Simulation summary

Task: estimate the r2SCAN+rVV10 shifted to the HSE06 gap result for tetragonal BaSbTe₂F in No. 129.
Answer: absorption coefficient at 589 nm from direct transitions 45 per μm and ideal solar cell efficiency for a 0.5 μm thick absorber with direct absorption only 4.0 %